Simulation summary

Ta2W3C2N3 (P3m1) | DFT-PBEsol | conventional cell volume 104.3 Å³ | number of formula units Z 1
Li4V2O7 (P212121) | DFT-r2SCAN | conventional cell volume 636.5 Å³ | number of atoms in the cell 52 | volume per atom 12.24 Å³
LaNi4Ge (Cmmm) | HSE12 | conventional cell volume (12 atoms) 173.6 Å³
C14 Laves phase ZrRe2 | DFT-r2SCAN | conventional cell volume (12 atoms) 208.1 Å³
cubic RhSi (P213) | r2SCAN+rVV10 | conventional cell volume (8 atoms) 102.0 Å³
ZrNI (Pmmn) | DFT-PBE | conventional cell volume 164.6 Å³ | number of formula units Z 2
AgCu2Al3 (P2/m) | DFT-r2SCAN | conventional cell volume 85.58 Å³ | number of atoms in the cell 6
MgCdAlGa3O8 (R3m) | MACE-MPA-0 (machine-learned potential) | conventional cell volume (hexagonal axes) 465.5 Å³ | number of formula units Z 3
Hf2PdGa (P4/mmm) | DFT-r2SCAN | conventional cell volume (4 atoms) 71.48 Å³ | volume per atom 17.87 Å³
K2HfWO6 (Fm-3m) | DFT-r2SCAN | conventional cell volume 516.8 Å³ | number of formula units Z 4 | volume per atom 12.92 Å³
LaLu3S4F4 (Imm2) | r2SCAN+D3(BJ)-ATM | conventional cell volume 402.1 Å³ | number of formula units Z 2
Bi2SO6 (C2/c) | MACE-MPA-0+D3(BJ) (machine-learned potential) | conventional cell volume 462.7 Å³ | number of atoms in the cell 36